SrLaFeO4 (space group I4mm, no. 107) by r2SCAN+U => energy above hull 11 meV/atom, density 6.04 g/cm³
K2MgP2S6 (space group P2_1/c, no. 14) by HSE06 => calculated least direct gap 4.29 eV, calculated band gap with spin-orbit coupling 4.17 eV
SrYAgF6 (space group P-31c, no. 163) by r2SCAN => elastic constant (C11) 77.7 GPa, elastic constant (C12) 56.1 GPa, elastic constant (C13) 47.5 GPa, elastic constant (C33) 48.9 GPa, elastic constant (C44) 27.9 GPa, elastic constant (C15) 2.6 GPa
Sr2YUS6 (space group P2_1/c, no. 14) by r2SCAN+rVV10 => largest spin moment within a sphere 1.17 μB, best other order less best altermagnet -1.0 meV per magnetic atom